Calculations on Cu2In (space group Cmcm, No. 63) with r²SCAN+SOC (remark: doubtful) yield an E − E(Fd-3m) of 45.38 meV atom⁻¹.